DFT results

When a barium-for-strontium substitution (Ba_Sr) in Sr4As2Te (space group Fd-3m) (with 3.12% barium) is calculated with HSE06 hybrid DFT, the lattice constant a is 13.28 Å, the mean distance from the doped site to its 4 nearest neighbours is 3.276 Å and the change in volume per atom is 0.461 %.
When the Ta-Nb-Pt compound Ta2Nb2Pt (space group Cm) is calculated with r2SCAN meta-GGA, the lattice constant a is 10.11 Å, the lattice constant b is 3.400 Å, the lattice constant c is 7.145 Å, the density is 14.19 g/cm³, the mean distance to the nearest neighbour is 2.807 Å and the β of the conventional cell is 134.9 °.
When SnGe5SeTe5 (space group Cm) (-1.5% [001] uniaxial strain) is calculated with r2SCAN meta-GGA, the lattice constant a is 23.39 Å, the lattice constant b is 4.212 Å, the lattice constant c is 7.159 Å, the density is 5.901 g/cm³, the mean distance to the nearest neighbour is 2.765 Å and the shortest distance from Sn to its first shell of neighbours is 2.818 Å.
We ran r²SCAN+rVV10 on MoReTe4 (space group P-6m2) (at 2 GPa) and found that its lattice constant a is 3.578 Å, its lattice constant c is 13.43 Å, its density is 8.837 g/cm³, its mean distance to the nearest neighbour is 2.697 Å, its shortest distance from Re to its first shell of neighbours is 2.670 Å and its longest distance from Re to its first shell of neighbours is 2.670 Å.